Calculated properties

AlGaSe3 (Pmm2, orthorhombic) / r2SCAN meta-GGA / unit cell volume (10 atoms) 253.5 Å³